Compound & Space group & Case & Method & Remark & E$_{FS}$(NH$_{3}$ dissociation, adjacent fragments, r²SCAN) [eV] \\
\hline
NaCu2Ga3 & Cmcm & (100) surface & r2SCAN & on the NaGa side of (100), N next to Na, H to Ga & 0.09 \\